Q: What does r2SCAN give for Sr2GdBiO6 [P21/c]?
A: The S_vib at 50 K is 22 J/(mol K), the S_vib at 100 K is 75 J/(mol K), the S_vib at 200 K is 176 J/(mol K), the S_vib at 298 K is 254 J/(mol K), the S_vib at 600 K is 412 J/(mol K) and the S_vib at 1000 K is 536 J/(mol K).

Task: estimate the r2SCAN result for monoclinic Zn3(AsO4)2 [P2_1/c].
Answer: S_vib at 50 K 22 J/(mol K), S_vib at 100 K 74 J/(mol K), S_vib at 200 K 179 J/(mol K), S_vib at 298 K 266 J/(mol K), S_vib at 600 K 456 J/(mol K) and S_vib at 1000 K 612 J/(mol K)

Task: estimate the r2SCAN result for rhombohedral Ba6Os2ON6 [R-3].
Answer: S_vib at 50 K 80 J/(mol K), S_vib at 100 K 204 J/(mol K), S_vib at 200 K 390 J/(mol K), S_vib at 298 K 516 J/(mol K), S_vib at 600 K 758 J/(mol K) and S_vib at 1000 K 944 J/(mol K)

Q: What does r2SCAN give for Mn3As [Cmcm]?
A: The S_vib at 50 K is 11.2 J/(mol K), the S_vib at 100 K is 42.8 J/(mol K), the S_vib at 200 K is 97.2 J/(mol K), the S_vib at 298 K is 134.0 J/(mol K), the S_vib at 600 K is 201.6 J/(mol K) and the S_vib at 1000 K is 252.4 J/(mol K).

Task: estimate the r2SCAN result for orthorhombic Sr2TbCu2GaO7 [Ima2].
Answer: S_vib at 50 K 22 J/(mol K), S_vib at 100 K 84 J/(mol K), S_vib at 200 K 208 J/(mol K), S_vib at 298 K 307 J/(mol K), S_vib at 600 K 510 J/(mol K) and S_vib at 1000 K 670 J/(mol K)

Task: estimate the r2SCAN result for tetragonal BaSr2AlO4F [I4/mcm].
Answer: S_vib at 50 K 15.3 J/(mol K), S_vib at 100 K 60.3 J/(mol K), S_vib at 200 K 148.5 J/(mol K), S_vib at 298 K 216.9 J/(mol K), S_vib at 600 K 357.3 J/(mol K) and S_vib at 1000 K 468.0 J/(mol K)

Task: estimate the r2SCAN result for SrMoO4 [P21/c].
Answer: S_vib at 50 K 16.8 J/(mol K), S_vib at 100 K 49.8 J/(mol K), S_vib at 200 K 106.2 J/(mol K), S_vib at 298 K 148.8 J/(mol K), S_vib at 600 K 237.6 J/(mol K) and S_vib at 1000 K 309.6 J/(mol K)
Experiment gives SrMoO4 (tetragonal, I41/a) a standard entropy of 128.9 J/(mol K) (298 K).

Task: estimate the r2SCAN result for monoclinic BiMoO4F [C2/m].
Answer: S_vib at 50 K 29.4 J/(mol K), S_vib at 100 K 72.1 J/(mol K), S_vib at 200 K 142.1 J/(mol K), S_vib at 298 K 193.9 J/(mol K), S_vib at 600 K 299.6 J/(mol K) and S_vib at 1000 K 384.3 J/(mol K)

Q: What does r2SCAN give for monoclinic LaYO2Se [P2_1/m]?
A: The S_vib at 50 K is 14.0 J/(mol K), the S_vib at 100 K is 44.5 J/(mol K), the S_vib at 200 K is 98.5 J/(mol K), the S_vib at 298 K is 139.0 J/(mol K), the S_vib at 600 K is 219.5 J/(mol K) and the S_vib at 1000 K is 281.5 J/(mol K).

Task: estimate the r2SCAN result for orthorhombic YbNiSi2 [Cmcm].
Answer: S_vib at 50 K 10.0 J/(mol K), S_vib at 100 K 34.4 J/(mol K), S_vib at 200 K 79.6 J/(mol K), S_vib at 298 K 113.6 J/(mol K), S_vib at 600 K 179.2 J/(mol K) and S_vib at 1000 K 229.2 J/(mol K)

Task: estimate the r2SCAN result for α-EuB2O4.
Answer: S_vib at 50 K 12.6 J/(mol K), S_vib at 100 K 39.9 J/(mol K), S_vib at 200 K 87.5 J/(mol K), S_vib at 298 K 126.0 J/(mol K), S_vib at 600 K 213.5 J/(mol K) and S_vib at 1000 K 291.2 J/(mol K)

Q: What does r2SCAN give for orthorhombic MgCd2S3 [Imm2]?
A: The S_vib at 50 K is 28.8 J/(mol K), the S_vib at 100 K is 71.4 J/(mol K), the S_vib at 200 K is 142.8 J/(mol K), the S_vib at 298 K is 195.0 J/(mol K), the S_vib at 600 K is 294.6 J/(mol K) and the S_vib at 1000 K is 369.6 J/(mol K).

Task: estimate the r2SCAN+U+rVV10 result for orthorhombic VOBr [Pmmn].
Answer: S_vib at 50 K 8.4 J/(mol K), S_vib at 100 K 24.0 J/(mol K), S_vib at 200 K 53.4 J/(mol K), S_vib at 298 K 76.5 J/(mol K), S_vib at 600 K 123.9 J/(mol K) and S_vib at 1000 K 160.8 J/(mol K)

Task: estimate the r2SCAN+rVV10 result for monoclinic Sb2F7 [P2_1/m].
Answer: S_vib at 50 K 34.2 J/(mol K), S_vib at 100 K 89.1 J/(mol K), S_vib at 200 K 183.6 J/(mol K), S_vib at 298 K 253.8 J/(mol K), S_vib at 600 K 396.9 J/(mol K) and S_vib at 1000 K 507.6 J/(mol K)

Task: estimate the r2SCAN+rVV10 result for monoclinic C7H6N2S [P2_1/m].
Answer: S_vib at 50 K 24 J/(mol K), S_vib at 100 K 54 J/(mol K), S_vib at 200 K 109 J/(mol K), S_vib at 298 K 157 J/(mol K), S_vib at 600 K 294 J/(mol K) and S_vib at 1000 K 438 J/(mol K)

Task: estimate the r2SCAN result for cubic Cu3CrSe4 [P-43m].
Answer: S_vib at 50 K 38.4 J/(mol K), S_vib at 100 K 104.8 J/(mol K), S_vib at 200 K 212.0 J/(mol K), S_vib at 298 K 284.0 J/(mol K), S_vib at 600 K 419.2 J/(mol K) and S_vib at 1000 K 520.0 J/(mol K)

Task: estimate the r2SCAN result for rhombohedral Lu3AlO6 [R-3].
Answer: S_vib at 50 K 13 J/(mol K), S_vib at 100 K 47 J/(mol K), S_vib at 200 K 124 J/(mol K), S_vib at 298 K 193 J/(mol K), S_vib at 600 K 343 J/(mol K) and S_vib at 1000 K 465 J/(mol K)

Q: What does r2SCAN give for MgTi3N [Pm-3m]?
A: The S_vib at 50 K is 4.0 J/(mol K), the S_vib at 100 K is 23.5 J/(mol K), the S_vib at 200 K is 70.5 J/(mol K), the S_vib at 298 K is 109.0 J/(mol K), the S_vib at 600 K is 187.5 J/(mol K) and the S_vib at 1000 K is 249.5 J/(mol K).

Task: estimate the r2SCAN result for calcite-type ScBO3.
Answer: S_vib at 50 K 1.5 J/(mol K), S_vib at 100 K 11.0 J/(mol K), S_vib at 200 K 40.0 J/(mol K), S_vib at 298 K 67.0 J/(mol K), S_vib at 600 K 132.0 J/(mol K) and S_vib at 1000 K 189.0 J/(mol K)

Task: estimate the r2SCAN+U result for trigonal MnPdTeO6 [P-31c].
Answer: S_vib at 50 K 8.1 J/(mol K), S_vib at 100 K 34.2 J/(mol K), S_vib at 200 K 97.2 J/(mol K), S_vib at 298 K 154.8 J/(mol K), S_vib at 600 K 286.2 J/(mol K) and S_vib at 1000 K 395.1 J/(mol K)

Q: What does r2SCAN+U give for La4NiCo3O12 [P-1]?
A: The S_vib at 50 K is 26 J/(mol K), the S_vib at 100 K is 104 J/(mol K), the S_vib at 200 K is 276 J/(mol K), the S_vib at 298 K is 422 J/(mol K), the S_vib at 600 K is 732 J/(mol K) and the S_vib at 1000 K is 976 J/(mol K).

Task: estimate the r2SCAN result for CaAlB3O7 [Cmme].
Answer: S_vib at 50 K 4 J/(mol K), S_vib at 100 K 19 J/(mol K), S_vib at 200 K 68 J/(mol K), S_vib at 298 K 122 J/(mol K), S_vib at 600 K 268 J/(mol K) and S_vib at 1000 K 402 J/(mol K)

Task: estimate the r2SCAN+rVV10 result for CdZnSe2 [I-42d].
Answer: S_vib at 50 K 26.0 J/(mol K), S_vib at 100 K 64.0 J/(mol K), S_vib at 200 K 120.4 J/(mol K), S_vib at 298 K 157.6 J/(mol K), S_vib at 600 K 225.6 J/(mol K) and S_vib at 1000 K 276.4 J/(mol K)

Q: What does r2SCAN+rVV10 give for cubic Fr4Br3Cl [Pm-3m]?
A: The S_vib at 50 K is 152.0 J/(mol K), the S_vib at 100 K is 272.0 J/(mol K), the S_vib at 200 K is 405.6 J/(mol K), the S_vib at 298 K is 484.0 J/(mol K), the S_vib at 600 K is 623.2 J/(mol K) and the S_vib at 1000 K is 724.8 J/(mol K).

Task: estimate the r2SCAN result for orthorhombic MgP2 [Cmce].
Answer: S_vib at 50 K 3.9 J/(mol K), S_vib at 100 K 18.3 J/(mol K), S_vib at 200 K 49.5 J/(mol K), S_vib at 298 K 73.8 J/(mol K), S_vib at 600 K 122.1 J/(mol K) and S_vib at 1000 K 159.6 J/(mol K)

Q: What does r2SCAN give for trigonal YAlWO6 [P-31c]?
A: The S_vib at 50 K is 9.9 J/(mol K), the S_vib at 100 K is 36.0 J/(mol K), the S_vib at 200 K is 98.1 J/(mol K), the S_vib at 298 K is 154.8 J/(mol K), the S_vib at 600 K is 285.3 J/(mol K) and the S_vib at 1000 K is 393.3 J/(mol K).

Task: estimate the r2SCAN+U result for cubic perovskite SrMnO3.
Answer: S_vib at 50 K 4.0 J/(mol K), S_vib at 100 K 22.0 J/(mol K), S_vib at 200 K 64.5 J/(mol K), S_vib at 298 K 100.5 J/(mol K), S_vib at 600 K 177.5 J/(mol K) and S_vib at 1000 K 238.5 J/(mol K)

Q: What does r2SCAN give for tetragonal LiCu2SbS4 [I-42m]?
A: The S_vib at 50 K is 30.4 J/(mol K), the S_vib at 100 K is 84.0 J/(mol K), the S_vib at 200 K is 177.6 J/(mol K), the S_vib at 298 K is 246.4 J/(mol K), the S_vib at 600 K is 378.4 J/(mol K) and the S_vib at 1000 K is 478.4 J/(mol K).

Task: estimate the r2SCAN+U result for γ-NaFeO2.
Answer: S_vib at 50 K 6.8 J/(mol K), S_vib at 100 K 23.6 J/(mol K), S_vib at 200 K 59.2 J/(mol K), S_vib at 298 K 88.0 J/(mol K), S_vib at 600 K 149.2 J/(mol K) and S_vib at 1000 K 198.4 J/(mol K)
Experimentally, NaFeO2 (phase not stated) has a standard entropy of 88.3 J/(mol K) (298 K).

Task: estimate the r2SCAN result for HgIn [R-3m].
Answer: S_vib at 50 K 38.2 J/(mol K), S_vib at 100 K 68.0 J/(mol K), S_vib at 200 K 101.2 J/(mol K), S_vib at 298 K 121.0 J/(mol K), S_vib at 600 K 155.6 J/(mol K) and S_vib at 1000 K 181.2 J/(mol K)

Task: estimate the r2SCAN result for MgSiO3 [Pbca].
Answer: S_vib at 50 K 1.5 J/(mol K), S_vib at 100 K 10.0 J/(mol K), S_vib at 200 K 37.5 J/(mol K), S_vib at 298 K 65.5 J/(mol K), S_vib at 600 K 132.0 J/(mol K) and S_vib at 1000 K 190.5 J/(mol K)
In the lab, it shows a standard entropy of 67.74 J/(mol K) (enstatite, 298 K).

Task: estimate the r2SCAN result for orthorhombic Ba2In2O5 [Pmm2].
Answer: S_vib at 50 K 26.1 J/(mol K), S_vib at 100 K 82.8 J/(mol K), S_vib at 200 K 181.8 J/(mol K), S_vib at 298 K 254.7 J/(mol K), S_vib at 600 K 398.7 J/(mol K) and S_vib at 1000 K 510.3 J/(mol K)